Simulation summary

HSE06 predicts that InF (space group Pnma, No. 62) has a computed band gap of 0.00 eV.
Experiment gives unstrained InP (F-43m) a band gap of 1.35 eV (300 K). r²SCAN+SOC gives ZB InP (under +3.6% shear between [110] and [001]) a computed band gap of 0.89 eV.